Computed values

According to PBEsol+DMFT, 1T-niobium(IV) selenide (NbSe2) (space group P-3m1) has a Sommerfeld constant of 4.752 mJ/(mol K²). As measured, NbSe2 (P63/mmc) has a Sommerfeld coefficient of 20.49 mJ/(mol K²).

At the PBEsol+DMFT level, tetragonal CoAuSn4 (space group P4/mmm) shows a Sommerfeld constant of 7.668 mJ/(mol K²).

At the PBEsol+DMFT level, tetragonal Nb2WAu2 (space group I4/mmm) shows a Sommerfeld constant of 6.740 mJ/(mol K²).

According to PBEsol+DMFT, Ti2Zr2N3 (space group C2/m) has a Sommerfeld constant of 6.622 mJ/(mol K²).

According to PBEsol+DMFT, tetragonal Ba4Rh2AgAuN2 (space group I4/mmm) has a Sommerfeld constant of 8.25 mJ/(mol K²).

At the PBEsol+DMFT level, hexagonal Zr3TiSb2As2 (space group P-6m2) shows a Sommerfeld constant of 6.616 mJ/(mol K²).

According to PBEsol+DMFT, a (100) film of CrRh8 (about 8 Å thick ({110} on the underlying cubic axes), with Ir for the outermost Rh) has a Sommerfeld constant of 27.648 mJ/(mol K²).

According to PBEsol+DMFT, orthorhombic Ta2Ni (space group Fmmm) has a Sommerfeld constant of 7.104 mJ/(mol K²).

At the PBEsol+DMFT level, Ta4CuNiAl4 (space group Amm2) shows a Sommerfeld constant of 14.06 mJ/(mol K²).

According to PBEsol+DMFT, orthorhombic LaNiPdAs2 (space group F222) has a Sommerfeld constant of 5.205 mJ/(mol K²).

At the PBEsol+DMFT level, hexagonal Mg2Co3Ga (space group P63/mmc) shows a Sommerfeld constant of 64.50 mJ/(mol K²).

At the PBEsol+DMFT level, tetragonal NbSi2C3 (space group I-4m2) shows a Sommerfeld constant of 8.046 mJ/(mol K²).

According to PBEsol+DMFT, tetragonal MnRu5Al10 (space group I4mm) has a Sommerfeld constant of 60.72 mJ/(mol K²).

At the PBEsol+DMFT level, tetragonal CoNi2Ge (space group P4/mmm) shows a Sommerfeld constant of 26.820 mJ/(mol K²).

At the PBEsol+DMFT level, rhombohedral CsTiS2 (space group R3m) shows a Sommerfeld constant of 18.992 mJ/(mol K²).

According to PBEsol+DMFT, Pt2NiCuAl2 (space group R3m) has a Sommerfeld constant of 10.584 mJ/(mol K²).

At the PBEsol+DMFT level, monoclinic SnMoSSe3 (space group Pm) shows a Sommerfeld constant of 4.122 mJ/(mol K²).

According to PBEsol+DMFT, orthorhombic MoIr2Co (space group Cmcm) has a Sommerfeld constant of 11.788 mJ/(mol K²).

At the PBEsol+DMFT level, tetragonal HfVSb (space group I4/mmm) (under biaxial strain of +1% in the (110) plane) (remark: doubtful: differences from other cells or methods may come from unequal k-meshes, smearings or other settings) shows a Sommerfeld constant of 4.218 mJ/(mol K²).

At the PBEsol+DMFT level, hexagonal HfZrVN3 (space group P-6m2) shows a Sommerfeld constant of 11.634 mJ/(mol K²).

At the PBEsol+DMFT level, cubic PtRuAl2 (space group Fm-3m) shows a Sommerfeld constant of 2.628 mJ/(mol K²).

At the PBEsol+DMFT level, tetragonal TaNbGeSi3 (space group P4mm) shows a Sommerfeld constant of 4.176 mJ/(mol K²).

According to PBEsol+DMFT, tetragonal Ti4TaV3N4 (space group I4mm) has a Sommerfeld constant of 18.90 mJ/(mol K²).

According to PBEsol+DMFT, AuNi4 (space group Immm) has a Sommerfeld constant of 117.00 mJ/(mol K²).

According to PBEsol+DMFT, rhombohedral NaRhCl6 (space group R-3) has a Sommerfeld constant of 20.304 mJ/(mol K²).

According to PBEsol+DMFT, trigonal Co2PtNi3 (space group P3m1) has a Sommerfeld constant of 115.26 mJ/(mol K²).

According to PBEsol+DMFT, trigonal TiMoSi3C5 (space group P3m1) has a Sommerfeld constant of 7.17 mJ/(mol K²).

According to PBEsol+DMFT, WMo2S2Te4 (space group P3m1) (+1% uniaxial strain along [11-20]) has a Sommerfeld constant of 1.593 mJ/(mol K²).

According to PBEsol+DMFT, WCrSi2C4 (space group P3m1) (on the lattice of WMoSi2C4) has a Sommerfeld constant of 28.560 mJ/(mol K²).

According to PBEsol+DMFT, the (001) surface of Fe2Al3 (space group I4/mmm) (14.2 Å film) has a Sommerfeld constant of 11.375 mJ/(mol K²).

At the PBEsol+DMFT level, TiS (space group P63/mmc) shows a Sommerfeld constant of 4.746 mJ/(mol K²).

According to PBEsol+DMFT, monoclinic Ni3AuPb6 (space group C2/m) has a Sommerfeld constant of 11.36 mJ/(mol K²).